Compound  Symmetry  Theory  Result
K4AgBr5  I4  r2SCAN+rVV10  mean Bader basin volume (K) 21.5 Å³; mean Bader basin volume (Ag) 22.9 Å³; mean Bader basin volume (Br) 43.0 Å³
BaNi12P6  R-3m  r2SCAN  mean Bader basin volume (Ba) 24.5 Å³; mean Bader basin volume (Ni) 11.3 Å³; mean Bader basin volume (P) 14.4 Å³
Sr2Ir7In12  P-6  r2SCAN  mean Bader basin volume (Sr) 19.2 Å³; mean Bader basin volume (Ir) 25.9 Å³; mean Bader basin volume (In) 18.6 Å³
RbTlCuBr6  P1  r2SCAN+U+rVV10  mean Bader basin volume (Rb) 29.3 Å³; mean Bader basin volume (Tl) 20.0 Å³; mean Bader basin volume (Cu) 13.0 Å³; mean Bader basin volume (Br) 38.2 Å³
Sr6P2NS  P2_1/c  r2SCAN+rVV10  mean Bader basin volume (Sr) 21.9 Å³; mean Bader basin volume (P) 46.6 Å³; mean Bader basin volume (N) 22.8 Å³; mean Bader basin volume (S) 35.3 Å³
BaGa2Sn3  P6/mmm  r2SCAN  mean Bader basin volume (Ba) 30.7 Å³; mean Bader basin volume (Ga) 23.1 Å³; mean Bader basin volume (Sn) 30.9 Å³
HfZrNi  Fmmm  r2SCAN  mean Bader basin volume (Hf) 18.3 Å³; mean Bader basin volume (Zr) 17.8 Å³; mean Bader basin volume (Ni) 17.9 Å³
C14H18N4O4S2  P-1  r2SCAN+rVV10  mean Bader basin volume (C) 10.1 Å³; mean Bader basin volume (H) 5.7 Å³; mean Bader basin volume (O) 16.6 Å³; mean Bader basin volume (N) 18.3 Å³; mean Bader basin volume (S) 17.7 Å³
AuInF6  P4_12_12  r2SCAN  mean Bader basin volume (Au) 17.6 Å³; mean Bader basin volume (In) 10.6 Å³; mean Bader basin volume (F) 13.5 Å³
NH4I3  Pnma  r2SCAN+rVV10  mean Bader basin volume (N) 16.2 Å³; mean Bader basin volume (H) 3.3 Å³; mean Bader basin volume (I) 45.8 Å³
MoBi2S  C2/m  r2SCAN+rVV10  mean Bader basin volume (Mo) 14.7 Å³; mean Bader basin volume (Bi) 31.9 Å³; mean Bader basin volume (S) 23.4 Å³
ZrTi3Zn  Cmcm  r2SCAN  mean Bader basin volume (Zr) 18.5 Å³; mean Bader basin volume (Ti) 16.1 Å³; mean Bader basin volume (Zn) 22.6 Å³
SnBi2Se  P2_1/m  r2SCAN+rVV10  mean Bader basin volume (Sn) 26.5 Å³; mean Bader basin volume (Bi) 32.6 Å³; mean Bader basin volume (Se) 32.6 Å³
NbMnRuRh  F-43m  r2SCAN  mean Bader basin volume (Nb) 12.8 Å³; mean Bader basin volume (Mn) 10.9 Å³; mean Bader basin volume (Ru) 18.1 Å³; mean Bader basin volume (Rh) 18.0 Å³
Sc4Ni3Cu2  C2/m  r2SCAN  mean Bader basin volume (Sc) 11.3 Å³; mean Bader basin volume (Ni) 19.5 Å³; mean Bader basin volume (Cu) 18.8 Å³
Ca2LuSbO6  R-3  r2SCAN  mean Bader basin volume (Ca) 12.3 Å³; mean Bader basin volume (Lu) 11.6 Å³; mean Bader basin volume (Sb) 8.7 Å³; mean Bader basin volume (O) 14.3 Å³
AgCuPuS3  P-1  r2SCAN  mean Bader basin volume (Ag) 22.3 Å³; mean Bader basin volume (Cu) 13.2 Å³; mean Bader basin volume (Pu) 19.1 Å³; mean Bader basin volume (S) 27.3 Å³
CdFe2PaO6  P1  r2SCAN+U  mean Bader basin volume (Cd) 14.3 Å³; mean Bader basin volume (Fe) 8.7 Å³; mean Bader basin volume (Pa) 16.0 Å³; mean Bader basin volume (O) 12.7 Å³
CoRuGaAl  F-43m  r2SCAN  mean Bader basin volume (Co) 13.6 Å³; mean Bader basin volume (Ru) 20.1 Å³; mean Bader basin volume (Ga) 11.2 Å³; mean Bader basin volume (Al) 5.2 Å³
Ca4ScSe5  I4/mmm  r2SCAN+rVV10  mean Bader basin volume (Ca) 13.4 Å³; mean Bader basin volume (Sc) 12.8 Å³; mean Bader basin volume (Se) 35.6 Å³
La8MgCo2  C2/m  r2SCAN  mean Bader basin volume (La) 34.6 Å³; mean Bader basin volume (Mg) 18.9 Å³; mean Bader basin volume (Co) 27.1 Å³
Zn2Sn3O8  C2/m  r2SCAN  mean Bader basin volume (Zn) 10.9 Å³; mean Bader basin volume (Sn) 10.1 Å³; mean Bader basin volume (O) 13.6 Å³
TlRu2(P2O7)2  P-1  r2SCAN  mean Bader basin volume (Tl) 27.8 Å³; mean Bader basin volume (Ru) 11.3 Å³; mean Bader basin volume (P) 2.8 Å³; mean Bader basin volume (O) 14.6 Å³
Mg30CrTiO32  P4/mmm  r2SCAN+U  mean Bader basin volume (Mg) 4.5 Å³; mean Bader basin volume (Cr) 9.2 Å³; mean Bader basin volume (Ti) 9.6 Å³; mean Bader basin volume (O) 14.0 Å³
La2Y3S4  C2/m  r2SCAN  mean Bader basin volume (La) 27.7 Å³; mean Bader basin volume (Y) 19.3 Å³; mean Bader basin volume (S) 27.2 Å³
Pt3Sb2  P-3m1  r2SCAN  mean Bader basin volume (Pt) 20.5 Å³; mean Bader basin volume (Sb) 19.3 Å³
Y2PtGa10  I4/mmm  r2SCAN  mean Bader basin volume (Y) 17.6 Å³; mean Bader basin volume (Pt) 22.8 Å³; mean Bader basin volume (Ga) 18.7 Å³
Sr2Pt4GaSb3  P-4m2  r2SCAN  mean Bader basin volume (Sr) 18.8 Å³; mean Bader basin volume (Pt) 25.6 Å³; mean Bader basin volume (Ga) 16.3 Å³; mean Bader basin volume (Sb) 22.5 Å³
Ba3Au2In9  Immm  r2SCAN  mean Bader basin volume (Ba) 27.9 Å³; mean Bader basin volume (Au) 29.3 Å³; mean Bader basin volume (In) 28.1 Å³
Ba2Cu3O4F2  I4/mmm  r2SCAN+U  mean Bader basin volume (Ba) 24.0 Å³; mean Bader basin volume (Cu) 10.4 Å³; mean Bader basin volume (O) 12.7 Å³; mean Bader basin volume (F) 15.2 Å³
Y2Co2NiB6  Cmmm  r2SCAN  mean Bader basin volume (Y) 12.6 Å³; mean Bader basin volume (Co) 11.2 Å³; mean Bader basin volume (Ni) 11.7 Å³; mean Bader basin volume (B) 9.1 Å³
Ba4Cu3Zn  Pmm2  r2SCAN  mean Bader basin volume (Ba) 38.4 Å³; mean Bader basin volume (Cu) 32.4 Å³; mean Bader basin volume (Zn) 34.2 Å³